Computed values

When Hf2In2C in P63/mmc is calculated with DFT-r2SCAN, the E$_{form}$ is -0.62 eV atom⁻¹. We ran DFT-r2SCAN on Ba$_{3}$SrO$_{4}$ in Pm$\bar{3}$m and found that its E$_{form}$ is -2.78 eV atom⁻¹. We ran optPBE-vdW on Ag$_{4}$HgGe$_{2}$S$_{7}$ in Cc (remark: doubtful: it includes the strain energy of another functional's geometry) and found that its E$_{form}$ is -0.29 eV atom⁻¹. We ran DFT-r2SCAN on Ag7Nb(SO4)6 in R-3 and found that its E$_{form}$ is -1.26 eV atom⁻¹. We ran BEEF-vdW on In$_{4}$Sb$_{3}$P in Cm and found that its E$_{form}$ is -0.09 eV atom⁻¹. When Rb$_{3}$Na$_{3}$MnBr$_{8}$ in R$\bar{3}$m is calculated with r2SCAN+U+rVV10, the E$_{form}$ is -1.74 eV atom⁻¹. When Ba$_{2}$Zn$_{4}$SnSi$_{3}$ in P$\bar{4}$m2 is calculated with DFT-r2SCAN, the E$_{form}$ is -0.34 eV atom⁻¹. When SrMgPt$_{2}$Al$_{2}$ in P$\bar{3}$m1 is calculated with DFT-r2SCAN, the E$_{form}$ is -0.94 eV atom⁻¹. We ran mBEEF on Bi2OSe2 in Cmc21 and found that its E$_{form}$ is -0.58 eV atom⁻¹. When TiV$_{3}$Ru$_{4}$ in Pmmm is calculated with DFT-r2SCAN, the E$_{form}$ is -0.43 eV atom⁻¹. We ran DFT-r2SCAN on La$_{2}$InO$_{2}$ in I4/mmm and found that its E$_{form}$ is -2.66 eV atom⁻¹. We ran DFT-r2SCAN on Ce$_{7}$Rh$_{3}$ in P6$_{3}$mc and found that its E$_{form}$ is -0.49 eV atom⁻¹. When ZnGeN$_{2}$ in I$\bar{4}$2d is calculated with DFT-HSE06, the E$_{form}$ is -0.25 eV atom⁻¹. When La$_{8}$Ge$_{5}$Bi in I$\bar{4}$ is calculated with DFT-PBEsol, the E$_{form}$ is -0.84 eV atom⁻¹. When Ir$_{9}$In$_{5}$B$_{4}$ in P$\bar{6}$2m is calculated with DFT-r2SCAN, the E$_{form}$ is -0.29 eV atom⁻¹. When TiBr2Cl in Ama2 is calculated with rVV10, the E$_{form}$ is -1.62 eV atom⁻¹. When MgCd$_{3}$SeTe$_{2}$S in Pm is calculated with DFT-PBEsol, the E$_{form}$ is -0.58 eV atom⁻¹. We ran r2SCAN+rVV10 on ScBC in Cmcm and found that its E$_{form}$ is -0.65 eV atom⁻¹. We ran r2SCAN+rVV10 on Rb$_{3}$Pr$_{2}$BiS$_{6}$ in C2/m and found that its E$_{form}$ is -1.73 eV atom⁻¹. When Ta$_{5}$CoSi$_{2}$ in I4/mcm is calculated with DFT-r2SCAN, the E$_{form}$ is -0.41 eV atom⁻¹. We ran DFT-r2SCAN on MnRuRhZn in F$\bar{4}$3m and found that its E$_{form}$ is -0.24 eV atom⁻¹. When LiGe$_{3}$SbTe$_{5}$ in Cm is calculated with DFT-r2SCAN, the E$_{form}$ is -0.21 eV atom⁻¹. When Cs$_{5}$Nb$_{2}$S$_{4}$Br$_{9}$ in Immm is calculated with r2SCAN+rVV10, the E$_{form}$ is -1.55 eV atom⁻¹. We ran DFT-r2SCAN on PbY$_{2}$O$_{2}$ in I4/mmm and found that its E$_{form}$ is -2.80 eV atom⁻¹.